Computed values

Sr2FeF7 [P2_1/c] was studied in r2SCAN+U, where its constant-volume heat capacity (Cv, 50 K) equals 40 J/(mol K), its constant-volume heat capacity (Cv, 100 K) equals 108 J/(mol K), its constant-volume heat capacity (Cv, 200 K) equals 187 J/(mol K), its constant-volume heat capacity (Cv, 298 K) equals 217 J/(mol K), its constant-volume heat capacity (Cv, 600 K) equals 241 J/(mol K) and its constant-volume heat capacity (Cv, 1000 K) equals 246 J/(mol K).